Computed values

Na4BaBr6 (space group Cmcm) by r2SCAN+rVV10 => mean Bader charge (Na) 0.87 e, mean Bader charge (Ba) 1.56 e, mean Bader charge (Br) -0.84 e
Y2MgZn4Al3 (space group No. 115) by r2SCAN meta-GGA => mean Bader charge (Y) 1.62 e, mean Bader charge (Mg) 1.49 e, mean Bader charge (Zn) -1.59 e, mean Bader charge (Al) 0.55 e
BaInNpBr6 (space group No. 163) by r2SCAN+U => mean Bader charge (Ba) 1.59 e, mean Bader charge (In) 0.79 e, mean Bader charge (Np) 2.00 e, mean Bader charge (Br) -0.73 e
CaAu2GeS4 (space group No. 23) by r2SCAN+rVV10 => mean Bader charge (Ca) 1.56 e, mean Bader charge (Au) 0.09 e, mean Bader charge (Ge) 1.36 e, mean Bader charge (S) -0.78 e
YZn2Ga3 (space group No. 2) by r2SCAN meta-GGA => mean Bader charge (Y) 1.68 e, mean Bader charge (Zn) -0.19 e, mean Bader charge (Ga) -0.43 e
AgSnSbTe3 (space group No. 11) by r2SCAN+rVV10 => mean Bader charge (Ag) 0.10 e, mean Bader charge (Sn) 0.71 e, mean Bader charge (Sb) 0.61 e, mean Bader charge (Te) -0.47 e
BaRhZn3 (space group No. 12) by r2SCAN meta-GGA => mean Bader charge (Ba) 1.21 e, mean Bader charge (Rh) -0.98 e, mean Bader charge (Zn) -0.08 e
CrFe2AlB4 (space group No. 47) by r2SCAN meta-GGA => mean Bader charge (Cr) 1.10 e, mean Bader charge (Fe) -0.10 e, mean Bader charge (Al) 1.87 e, mean Bader charge (B) -0.69 e
Y3WAl3Ge2 (space group No. 189) by r2SCAN meta-GGA => mean Bader charge (Y) 1.58 e, mean Bader charge (W) -3.18 e, mean Bader charge (Al) 0.95 e, mean Bader charge (Ge) -2.20 e
Ba2PdCuAl4 (space group Amm2) by r2SCAN meta-GGA => mean Bader charge (Ba) 1.16 e, mean Bader charge (Pd) -2.85 e, mean Bader charge (Cu) -2.08 e, mean Bader charge (Al) 0.65 e
Fr2LiAl3F12 (space group No. 166) by r2SCAN meta-GGA => mean Bader charge (Fr) 0.96 e, mean Bader charge (Li) 0.93 e, mean Bader charge (Al) 2.64 e, mean Bader charge (F) -0.90 e